Computed values

r2SCAN+SOC gives conduction-band electrons in AsGe2S2 [No. 12] (remark: The undoped crystal's own electrons and holes change the coefficient by 10 μV/K or more up to 10²¹ per cm³ at 300 K, up to 10²¹ at 600 K and up to 10²¹ at 900 K, and the second set's often at heavier doping and lower temperature too. Those values, of which some even have their sign reversed, hang on the overlap, and on giving electrons and holes the same relaxation time. r2SCAN can close a real gap. HSE06 gives these bands no gap) a Seebeck coefficient (1e+18 cm⁻³ doping, 600 K) of 11 uV/K, a Seebeck coefficient (1e+19 cm⁻³ doping, 600 K) of 11 uV/K, a Seebeck coefficient (1e+20 cm⁻³ doping, 600 K) of 12 uV/K and a Seebeck coefficient (1e+21 cm⁻³ doping, 600 K) of 18 uV/K. HSE06+SOC predicts that conduction-band electrons in Hg2MgSSe2 [No. 36] has a Seebeck coefficient (1e+18 cm⁻³ doping, 600 K) of -321 uV/K, a Seebeck coefficient (1e+19 cm⁻³ doping, 600 K) of -145 uV/K and a Seebeck coefficient (1e+20 cm⁻³ doping, 600 K) of -45 uV/K.